Computed values

crystal, symmetry, functional, interlayer sliding barrier [meV Å⁻²], interlayer sliding barrier (at the harder gap if there are two) [meV Å⁻²]
Na6AlB26N26H6(BH4)3, #143, r²SCAN+rVV10, 0.18, 0.18